Q: What does derived from HSE06 and from an estimate of the branch point (r2SCAN) give for SrZnO2 (Pnma)?
A: The shifted height of the branch point above the valence-band top is 2.961 eV.